Simulation summary

[band alignment (HSE06, as a correction to r2SCAN+rVV10)] Be2Ge2AsP3 (C2), (11-1) surface (remark: about 0.3 eV less on a face of like energy): margin for making oxygen at pH 7 by HSE06 = 0.37 eV